First-principles data

WC run on hexagonal intermetallic MnNiAl [P6₃/mmc] finished: total spin moment per formula unit = 3.15 μB
r²SCAN run on trigonal CoPdSb₂ (cobalt palladium antimonide) [P3̄m1] finished: total spin moment per formula unit = 0.00 μB
r²SCAN+U run on cubic LiCu₃Fe₄O₁₂ (lithium copper iron oxide) [Im3̄] finished: total spin moment per formula unit = 18.0 μB
r²SCAN run on delafossite AgAlO2 [R-3m] finished: total spin moment per formula unit = 0.00 μB
r²SCAN run on tetragonal Li₅Mg₂Cd₃P₅ (lithium magnesium cadmium phosphide) [I4̄m2] finished: total spin moment per formula unit = 0.00 μB
r²SCAN+rVV10 run on hexagonal RbK₂Rh₉In₃Sn₈ [P6̄m2] finished: total spin moment per formula unit = 0.00 μB
DFT-LDA run on tetragonal Mn₂Zr₂CGe₂ [I4/mmm] (remark: other calculations of this phase find no net moment) finished: total spin moment per formula unit = 1.76 μB
r²SCAN run on monoclinic TlYI₄ (thallium yttrium iodide) [P2₁/c] finished: total spin moment per formula unit = 0.00 μB
r²SCAN run on trigonal Sr₅Ta₄O₁₅ (strontium tantalum oxide) [P3̄m1] finished: total spin moment per formula unit = 0.00 μB
GGA-PBE run on CoCu [P4/nmm] (remark: another spin order may be lower) finished: total spin moment per formula unit = 1.58 μB
r²SCAN+rVV10 run on K2CrSe3 [C2/c] finished: total spin moment per formula unit = 2.00 μB
r²SCAN run on RbLaEuF6 [P-6] (remark: the magnetic order is undecided) finished: total spin moment per formula unit = 7.00 μB
HSE run on tetragonal NbVO₄ (niobium vanadium oxide) [I4₁md] finished: total spin moment per formula unit = 2.00 μB
LAK run on tetragonal intermetallic Ru₂FeNiAl₄ [P4mm] (remark: another spin order may be lower) finished: total spin moment per formula unit = 2.30 μB
r²SCAN+rVV10 run on orthorhombic SrPtSb₂ (strontium platinum antimonide) [Cmcm] finished: total spin moment per formula unit = 0.00 μB
DFT-LDA run on cubic intermetallic Ba₂CdIn [Fm3̄m] finished: total spin moment per formula unit = 0.00 μB